At the DFT (r2SCAN) level, Fr4AgBr3 (Cmmm) shows a density of 4.848 g/cm³, a mean distance to the nearest neighbour of 3.736 Å, a lattice constant a of 10.66 Å, a lattice constant b of 15.02 Å, a lattice constant c of 5.303 Å and a mean distance from the Ag site to its 6 nearest neighbours of 3.799 Å. According to DFT (r2SCAN), Ir4N (Pm-3m) has a density of 19.70 g/cm³, a mean distance to the nearest neighbour of 2.188 Å, a lattice constant a of 4.041 Å and a mean distance from the Ir site to its first shell of neighbours of 2.578 Å. According to r2SCAN+rVV10, GaSb (P42/mnm, No. 136) has a density of 5.29 g/cm³. Measurements on GaSb (F-43m) find a density of 5.6137 g/cm³ (single crystal, 298 K). According to a learned potential, amorphous 42.6La2O3–52.9SiO2–4.4Y2O3 (mol%) has a density of 5.047 g/cm³, a number density of 66.283 atoms/nm³ and a mean coordination of the cations of 6.056. According to r2SCAN+rVV10, amorphous 72.6SnO2–11.7In2O3–15.6ZnO (mol%) (remark: a learned potential made the glass) has a density of 6.504 g/cm³, a Young's modulus of 120.210 GPa, a mean coordination of the cations of 5.609, a mean bond length of 2.076 Å and a formation energy of -1.737 eV/atom. According to DFT-PBEsol, Ni2PtGa (P4/mmm) has a density of 12.88 g/cm³ and a states at Fermi level of 0.86 per eV per atom. According to DFT (r2SCAN), ScIrTe (F-43m, No. 216) has a density of 9.68 g/cm³, an energy above competing phases of 76 meV/atom, a cohesive energy of 5.49 eV/atom and a states at Fermi level of 0.00 per eV per atom. At the DFT (r2SCAN) level, Be2GeS4 (I-42m, No. 121) shows a density of 2.95 g/cm³, an energy above competing phases of 37 meV/atom and a cohesive energy of 4.16 eV/atom. According to DFT (r2SCAN), Y6Co2In (Immm, No. 71) has a density of 5.47 g/cm³, an energy above competing phases of 13 meV/atom, a cohesive energy of 4.29 eV/atom and a states at Fermi level of 0.67 per eV per atom. According to DFT (r2SCAN), Zr8CN (Fm-3m, No. 225) has a density of 6.470 g/cm³, a mean distance to the nearest neighbour of 2.478 Å, a lattice constant a of 9.189 Å and a mean distance from the Zr site to its first shell of neighbours of 2.932 Å. At the r2SCAN+rVV10 level, amorphous 69.5Al2O3–22SrO–8.5ZrO2 (mol%) (remark: a learned potential made the glass) shows a density of 3.483 g/cm³, a Young's modulus of 116 GPa, a mean coordination of the cations of 4.89, a mean bond length of 1.983 Å and a formation energy of -3.27 eV/atom. According to DFT (r2SCAN), Tl2Cu6SeS3 (Cm, No. 8) has a density of 7.229 g/cm³, a mean distance to the nearest neighbour of 2.439 Å, a lattice constant a of 14.43 Å, a lattice constant b of 3.840 Å, a lattice constant c of 8.559 Å and a β of the conventional cell of 110.8 °. According to DFT (r2SCAN), a-W53B37N5Ta5 (remark: a learned potential made the glass) has a density of 15.3 g/cm³. According to r2SCAN+rVV10, a-Si0.7Sr0.3O1.279N0.281 (remark: a learned potential made the glass) has a density of 3.25 g/cm³. According to DFT-PBEsol, Tl2Ga2S2TeSe (Pm, No. 6) has a density of 6.915 g/cm³, a mean distance to the nearest neighbour of 2.456 Å, a lattice constant a of 4.578 Å, a lattice constant b of 4.039 Å, a lattice constant c of 10.64 Å and a β of the conventional cell of 90.35 °. According to r2SCAN+rVV10, Ti3TeSe6 (P-3m1) (remark: elastically unstable) has a density of 5.24 g/cm³. At the DFT (r2SCAN) level, MgHgTe2 (P-4m2, No. 115) shows a density of 5.758 g/cm³, a mean distance to the nearest neighbour of 2.810 Å, a mean distance from Hg to its 4 nearest neighbours of 2.849 Å and a mean distance from Mg to its 4 nearest neighbours of 2.797 Å. At the DFT (r2SCAN) level, Ga2HfO3 (Pc, No. 7) shows a density of 7.44 g/cm³, an energy above competing phases of 41 meV/atom, a cohesive energy of 5.88 eV/atom and a states at Fermi level of 0.05 per eV per atom. According to r2SCAN+D3(BJ), Ge4SSe6Te (P3m1, No. 156) has a density of 5.556 g/cm³, a mean distance to the nearest neighbour of 2.559 Å, a lattice constant a of 3.578 Å, a lattice constant c of 24.91 Å and a mean distance from the Ge site to its 6 nearest neighbours of 2.578 Å. According to DFT (r2SCAN), Co3Ge (P63/mmc, No. 194) has a density of 9.18 g/cm³. According to DFT (r2SCAN), Sr2Zn3CdGe2Si2 (C2, No. 5) has a density of 5.550 g/cm³, a mean distance to the nearest neighbour of 2.672 Å, a lattice constant a of 6.248 Å, a lattice constant b of 10.48 Å, a lattice constant c of 6.261 Å and a β of the conventional cell of 90.18 °. According to DFT (r2SCAN), Sr8Mo6O21 (R3) (no spin) has a density of 5.81 g/cm³, a cohesive energy of 5.71 eV/atom and a states at Fermi level of 0.308 per eV per atom. According to DFT (r2SCAN), K2Mg5Sn3 (I4/mmm, No. 139) has a density of 3.20 g/cm³, an energy above competing phases of -19 meV/atom, a cohesive energy of 2.28 eV/atom and a states at Fermi level of 0.29 per eV per atom. At the a learned potential level, a-Si0.74Ta0.26O1.712N0.279 shows a density of 3.650 g/cm³, a number density of 66.323 atoms/nm³ and a mean coordination of the cations of 4.252.